Calculated properties

Calculations on RuFeSc [Imma] with r2SCAN yield a volume of the unit cell of 186.7 Å³ and a number of formula units Z of 4.

Calculations on Ga2BaSe4 [Cccm] with PBEsol yield a volume of the unit cell of 788.0 Å³ and a number of atoms in the cell of 28.

Calculations on CoYH6 [R-3m] with PBEsol yield a volume of the unit cell (hexagonal axes) of 168.6 Å³ and a number of formula units Z of 3.

With r2SCAN, we obtain for RuLiO4 [Cmcm] a volume of the unit cell (Z = 4) of 305.3 Å³.

Calculations on Mo2Nb [Fmmm] with PET-MAD-S 1.6 (machine-learned potential) yield a volume of the unit cell (Z = 4) of 197.3 Å³ and a volume per atom of 16.45 Å³.

Calculations on OsMnSb [F-43m] with r2SCAN yield a volume of the unit cell (Z = 4) of 226.6 Å³.

Calculations on Zn3Zr4Mg [P4/mmm] with r2SCAN yield a volume of the unit cell of 152.8 Å³ and a number of formula units Z of 1.

Calculations on C16H15F6N2P [P-1] with r2SCAN+rVV10 yield a volume of the unit cell of 767.2 Å³ and a number of atoms in the cell of 80.

With r2SCAN, we obtain for SnGaCu4 [Cmcm] a volume of the unit cell (24 atoms) of 341.5 Å³ and a volume per atom of 14.23 Å³.

Calculations on PtTa7 [I4/mmm] with r2SCAN+SOC yield a volume of the unit cell of 279.8 Å³ and a number of atoms in the cell of 16.

With r2SCAN, we obtain for Zn6CuPd5 [Cmmm] a volume of the unit cell (Z = 2) of 329.8 Å³.

With PBE+D3(BJ), we obtain for HgSr [Pm-3m] a volume of the unit cell (2 atoms) of 61.37 Å³ and a volume per atom of 30.68 Å³.